Simulation summary

* C10H10AuCl5N2 (Ibam): r2SCAN+rVV10 average volume of nitrogen atoms by Bader partitioning 13.9 Å³, average volume of hydrogen atoms by Bader partitioning 4.8 Å³, average volume of gold atoms by Bader partitioning 20.7 Å³, average volume of carbon atoms by Bader partitioning 10.4 Å³, average volume of chlorine atoms by Bader partitioning 31.2 Å³
* CaGaO(BO3) (Ccc2), antisite Ga on the Ca sublattice (Ga_Ca), under the most favorable growth conditions for the defect: r2SCAN with HSE06 band edges defect formation energy at mid-gap 0.93 eV
* InGeTe2 (R-3m): r2SCAN (remark: without LO-TO splitting) ω_max(Γ) 145 1/cm
* LaAg3Zn2 (Cmcm): r2SCAN avg. Bader charge (La) 1.53 e, avg. Bader charge (Ag) -0.54 e, avg. Bader charge (Zn) 0.04 e
* Ti2W2GeSi (P4mm): HISS density of states N(E) averaged over approximately EF ± 0.2 eV 0.461 states/eV per atom
* C12H10Br4Hg2N4 (P-1), negative charge carriers (e⁻): r2SCAN + SOC thermopower S with 1e+18 carriers/cm³ at 300 K -672 μV/K, thermopower S with 1e+19 carriers/cm³ at 300 K -473 μV/K, thermopower S with 1e+20 carriers/cm³ at 300 K -278 μV/K, thermopower S with 1e+21 carriers/cm³ at 300 K -94 μV/K
* Zr3GeTe3 (R3m): r2SCAN+rVV10 formation enthalpy -0.93 eV/atom
* 4H-SiC (P6_3mc), Ta on the Si site (Ta_Si), Wyck. 2a, frac. coords. 0 0 0: DD-RSH-CAM (remark: further charges may be stable) emission linewidth at 300 K for hole capture by the 0 charge state 0.42 eV
* CaGeO3 perovskite (Pnma): HSE06+D3 orientation-averaged shear modulus G 123 GPa, Young's modulus (isotropic average) 310 GPa, isotropic Poisson's ratio 0.257, c11 364 GPa, c12 136 GPa, c13 123 GPa [observed: shear modulus 109 GPa (perovskite, isotropic aggregate)]
* Sr2Zn4GeSi3 (P-4m2): r2SCAN V/N 19.4 Å³/atom
* P4/nmm SmSF(001) on F-43m ZnSe(110): r2SCAN+rVV10 with HSE06 band edges (remark: 4f levels left out) VBM of SmSF relative to ZnSe -1.20 eV, CBM of SmSF relative to ZnSe -1.51 eV
* SrPb2 (Pnma): r2SCAN K0 22 GPa
* Li2PbMoCl8 (P-1): r2SCAN+U+rVV10 absolute value of the spin moment μS at the Mo site (SOC included) 1.44 Bohr magnetons
* TlSrMnBr5 (C2/c): r2SCAN+U+rVV10 electric field gradient Vzz at Tl 14.5 ×10²¹ V/m², η of the EFG at Tl 0.30, electric field gradient Vzz at Sr -5.15 ×10²¹ V/m², η of the EFG at Sr 0.08, magnitude of e²qQ/h at the Sr site 37.9 MHz, highest zero-field quadrupole resonance frequency of the Sr nuclei 6.32 MHz
* junction between CaSnO3 and SrZrxTi1−xO3 (x = 0.25) grown on SrZr0.25Ti0.75O3(001): a dielectric-dependent hybrid + SOC (remark: this method failed a lab check: barrier for electrons) CBM of SrZr0.25Ti0.75O3 relative to CaSnO3 -0.421 eV
* V2Mn3CoGa2 (R3m): r2SCAN calculated density 7.22 g/cc, energy above the convex hull of competing phases 71 meV atom⁻¹, crystal binding energy relative to isolated atoms 3.92 eV/atom, density of states at the Fermi level 0.45 per eV per atom